{"compound": "Sc2SnO5", "space_group": "Cmc21, orthorhombic", "method": "HSE06+BSE", "BSE refractive index at 589 nm": 2.165}
{"compound": "YTlSe2", "space_group": "P63/mmc, hexagonal", "system": "+2% biaxial strain in the (0001) plane, other dimensions held", "method": "HSE06+BSE", "BSE refractive index at 589 nm": 3.179}
{"compound": "wurtzite AlN", "space_group": "P63mc", "system": "-2.25% biaxial strain in the (11-20) plane", "method": "HSE06+BSE", "BSE refractive index at 589 nm": 2.195, "expt.": "unstrained AlN (P63mc): refractive index 2.15 (infrared)"}